Calculated properties

Q: What does a learned potential, Reuss's bound at 300 K, on a structure that the potential relaxed and DFT didn't give for Zr₃W₂Al₃B (P6₃/mcm)?
A: The Reuss bulk modulus at 300 K by a learned potential is 159.9 GPa.

Q: What does a learned potential, Reuss's bound at 300 K, on a structure that the potential relaxed and DFT didn't give for CaPdHg₂In₂ (Pmma)?
A: The Reuss bulk modulus at 300 K by a learned potential is 64.3 GPa.

Task: estimate the a learned potential, Reuss's bound at 300 K, on a structure that the potential relaxed and DFT didn't result for LaNiSi (P2₁3).
Answer: Reuss bulk modulus at 300 K by a learned potential 94.1 GPa

Task: estimate the a learned potential, Reuss's bound at 300 K, on a structure that the potential relaxed and DFT didn't result for LuMnRh₂ (Fm3̄m).
Answer: Reuss bulk modulus at 300 K by a learned potential 138.1 GPa

Q: What does a learned potential, Reuss's bound at 300 K, on a structure that the potential relaxed and DFT didn't give for Li₃BiTe₃ (R3̄)?
A: The Reuss bulk modulus at 300 K by a learned potential is 25.4 GPa.

Task: estimate the PET-OMAD, Reuss's bound at 300 K (on a structure that the potential relaxed and DFT didn't) result for HfTi2B4 (Immm).
Answer: Reuss bulk modulus at 300 K by a learned potential 196 GPa

Q: What does PET-OMat, Reuss's bound at 300 K (on a structure that the potential relaxed and DFT didn't) give for YRuSi₃ (I4mm)?
A: The Reuss bulk modulus at 300 K by a learned potential is 115 GPa.

Q: What does PET-OMAD, Reuss's bound at 300 K (on a structure that the potential relaxed and DFT didn't) give for half-Heusler NbIrSn?
A: The Reuss bulk modulus at 300 K by a learned potential is 172 GPa.

Q: What does a learned potential, Reuss's bound at 300 K, on a structure that the potential relaxed and DFT didn't give for YGe (Pnma)?
A: The Reuss bulk modulus at 300 K by a learned potential is 72.5 GPa.

Task: estimate the PET-OMAD, Reuss's bound at 300 K (on a structure that the potential relaxed and DFT didn't) result for Ru2NbAl (Fm-3m).
Answer: Reuss bulk modulus at 300 K by a learned potential 224 GPa

Task: estimate the a learned potential, Reuss's bound at 300 K, on a structure that the potential relaxed and DFT didn't result for DyRhBi (Pnma).
Answer: Reuss bulk modulus at 300 K by a learned potential 101.2 GPa

Task: estimate the a learned potential, Reuss's bound at 300 K, on a structure that the potential relaxed and DFT didn't result for Zr₅Sn₃B (P6₃/mcm).
Answer: Reuss bulk modulus at 300 K by a learned potential 119.4 GPa

Q: What does a learned potential, Reuss's bound at 300 K, on a structure that the potential relaxed and DFT didn't give for Li₂RhBi (F4̄3m)?
A: The Reuss bulk modulus at 300 K by a learned potential is 73.8 GPa.

Q: What does a learned potential, Reuss's bound at 300 K, on a structure that the potential relaxed and DFT didn't give for Zr₃Nb₂Si₃C (P6₃/mcm)?
A: The Reuss bulk modulus at 300 K by a learned potential is 176.9 GPa.

Task: estimate the PET-OMAD, Reuss's bound at 300 K (on a structure that the potential relaxed and DFT didn't) result for Na2ZnGeSe4 (I-42m).
Answer: Reuss bulk modulus at 300 K by a learned potential 25 GPa

Q: What does PET-OMat, Reuss's bound at 300 K (on a structure that the potential relaxed and DFT didn't) give for MnFeBe₄ (P3̄m1)?
A: The Reuss bulk modulus at 300 K by a learned potential is 147 GPa.